- Bi2Se2Te [R3m], sheet, 2 layers: r2SCAN+D3(BJ) (remark: doubtful) surface electron affinity χ 4.42 eV
- RbTlCaI4 [I4mm]: r2SCAN+rVV10 cell volume per atom 45.9 A^3/atom
- lithium nickel phosphate (LiNiPO4) [Pnma]: r2SCAN+U elastic shear modulus 68 GPa, elastic modulus 170 GPa
- Mn2Co3Zn3 intermetallic [Pmmm]: DFT (r2SCAN) stiffness matrix element C44 77.2 GPa, stiffness matrix element C55 130 GPa, stiffness matrix element C66 127 GPa
- barium actinium manganese oxide BaAcMnO4 [I4mm]: r2SCAN+U reflectance at 450 nm 11 %, reflectance at 550 nm 8 %, reflectance at 633 nm 9 %, reflectance at 650 nm 10 %
- lithium yttrium sulfide LiY5S8 [I-4]: r2SCAN shifted to the HSE06 gap photon energy at which the direct absorption coefficient reaches 1 μm⁻¹ 3.19 eV, calculated offset of the absorption onset above the band gap 0.27 eV, photon energy at which the direct absorption coefficient reaches 10 μm⁻¹ 3.68 eV, direct absorption coefficient at 589 nm 0.00 per μm, theoretical maximum power conversion efficiency of a 0.5 μm thick solar cell from direct absorption 3.4 %
- terbium tetraboride (TbB4) [P4/mbm]: HSEsol aggregate shear modulus 161 GPa, orientation-averaged Young's modulus 377 GPa, ν (polycrystalline) 0.175, C11 486 GPa, C12 80.4 GPa, C13 34.1 GPa
- P10Si7Sr [P1], Li_Sr center: hybrid DFT (HSE06) (+1/0) level relative to the valence band maximum 0.29 eV, (+1/0) level's depth below the conduction band minimum 1.07 eV, (0/-1) level relative to the valence band maximum 0.46 eV, (0/-1) level's depth below the conduction band minimum 0.90 eV
- Zr4IrAu [F-43m]: DFT (r2SCAN) E_form -0.58 eV per atom
- Y3Ni2PtIn3 [P-62m]: DFT (r2SCAN) wavelength of the dip in reflectivity 630 nm, reflectance at the dip minimum 47 %
- C8H8CuN2O6 [P21/c]: r2SCAN+rVV10 elastic shear modulus 10.6 GPa, elastic modulus 25.8 GPa, Poisson ratio 0.21, density 1.99 g/cm^3, bulk modulus (K) 14.4 GPa, universal anisotropy index (5G_V/G_R + K_V/K_R − 6) 2.1
- melt-quenched amorphous 47.3ZnO–18.3Ta2O5–34.3TiO2 (mol%): r2SCAN with HSE06's shift (remark: a learned potential made the glass) calculated Tauc gap 4.224 eV, refractive index n at λ = 633 nm 2.160